| crystal | space group | method | cell volume V (79 atoms) [Å³] |
|---|---|---|---|
| Li$_4$Mg$_{24}$Zn$_8$Hf$_3$O$_{40}$ | P1, #1 | DFT-r2SCAN | 770.2 |